DFT results

BeS(100) covered by Pd₄Se(001) by r2SCAN+rVV10 with HSE06 band edges (remark: this method failed a lab check: a barrier's change between two metals on one substrate) -> Schottky barrier to the conduction band 2.42 eV, Schottky barrier to the valence band 1.66 eV
strontium arsenide (Sr₃As₂) [#164] by DFT-LDA -> bulk elastic modulus 41 GPa